Computed values

We ran DD-r2SCANH with spin-orbit coupling on Sb(BF4)F4 [P2_1/c, #14] and found that its computed band gap is 11.39 eV. We ran GGA-PBEsol on CoPdAu2Sn4 [C2/m] and found that its bulk modulus is 115 GPa. We ran r2SCAN+rVV10 on C5H8N4O [P2_1/c, #14] and found that its hole mass (at 6° from a) is 5.9 m_e, its hole mass (at 6° from the normal to the ab plane) is 23 m_e and its hole mass (along b) is 24 m_e. We ran PET-MAD-S 1.6 (machine-learned potential) on CaMg2H6 [P4/mmm] and found that its volume is 11.8 Å³/atom. We ran r²SCAN on titanium niobium telluride (TiNb2Te4) [C2/m, #12] and found that its volume is 24.7 Å³/atom. When rubidium iron oxide (Rb13Fe17O32) [R3, #146] is calculated with r2SCAN+U, the largest atomic moment is 3.65 μB, the magnetisation is 0.03 T, the size of the spin polarisation at Fermi level is 87 % and the lead of parallel spins over the best other order is -298 meV per magnetic atom. We ran r²SCAN on InGa3N3Sb [Cm, #8] (biaxially strained by +1.2% in the (001) plane) and found that its longest distance from In to its first shell of neighbours is 2.470 Å and its strain normal to the (001) plane is -1.280 %. We ran GW (G0W0 from r2SCAN) on zinc beryllium selenide (ZnBe2Se3) [Cc, #9] and found that its computed band gap is 4.16 eV. We ran r2SCAN+SOC on Sc2Cu3Zn [P-3m1] (on the lattice of Sc2Ir3Zn) and found that its density of states within about 0.2 eV of the Fermi level is 0.580 states/eV per atom. When the (211) face of ordered Sr0.25Ca0.75Lu2O4 [P-4m2, #115] is calculated with r²SCAN (remark: may be polar), the surface energy is 1.45 J/m2. We ran r²SCAN on ordered ScHf0.5Ti0.5P2 [P2/m, #10] and found that its states at the Fermi level is 0.47 per eV per atom. We ran r²SCAN on the Nd-Au-In compound NdAu2In4 [Pnma, #62] and found that its states at Fermi level with spin-orbit coupling is 0.28 per eV per atom. We ran optB88-vdW on titanium zirconium platinum selenide (TiZrPtSe6) [P312, #149] and found that its lowest optical phonon at the zone centre (negative if imaginary) is -57.18 cm⁻¹. We ran r²SCAN on lead zinc tin selenide (Pb2ZnSnSe4) [P2/m, #10] and found that its density of states within about 0.2 eV of the Fermi level is 0.049 states/eV per atom. When calcium cerium oxide (Ca2CeO4) [Pbam, #55] is calculated with r²SCAN, the distance to the next valence band is 0.00 eV. When ordered Mg0.5Zn0.5TiO3 [R3, #146] is calculated with r²SCAN, the mean phonon frequency (Mg) is 314 cm-1, the mean phonon frequency (Zn) is 166 cm-1, the mean phonon frequency (Ti) is 327 cm-1 and the mean phonon frequency (O) is 448 cm-1. When the Fe-Co compound FeCo3 [P4/mmm, #123] is calculated with r²SCAN, the volume is 11.2 Å³/atom. When magnesium nickel manganese oxide (MgNiMn3O8) [R-3m, #166] (300 K) is calculated with r2SCAN+U, the median speed (heat carriers along the best direction) is 3.8 km/s and the median lifetime (heat carriers along the best direction) is 12 ps. When a sheet of ErSeI [Pmmn] (2 layers) is calculated with rVV10 (remark: not the ground state; doubtful: the cells may be in different spin or electronic states, so their differences needn't come from the stated change), the cleavage energy is -0.12 J/m2. When the Ta-Ir-Ni compound TaIr2Ni [P4/mmm, #123] is calculated with PET-OMat-S (machine-learned potential), the lowest optical phonon at the zone centre (negative if imaginary) is 114.0 cm⁻¹. We ran r2SCAN+rVV10 on LiBa2NpS6 [C2/m] and found that its largest spin moment within a sphere is 1.59 μB. When B4PAsSb2 [R3m, #160] (ε_[11-20] = +0.5%, uniaxial) is calculated with r²SCAN, the volume is 15.4 Å³/atom. We ran r²SCAN on the Nd-Cu-Au compound NdCu4Au [F-43m, #216] and found that its mean Bader basin volume (Nd) is 17.2 Å³, its mean Bader basin volume (Cu) is 13.2 Å³ and its mean Bader basin volume (Au) is 21.9 Å³. When layered LiCrO2 is calculated with r2SCAN+U, the electrons per atom (filled shells, Cr 3d) is 4.1, the band centre from the valence band top (filled shells, Cr 3d) is -2.36 eV, the electrons per atom (filled shells, O 2p) is 5.1 and the band centre from the valence band top (filled shells, O 2p) is -3.64 eV.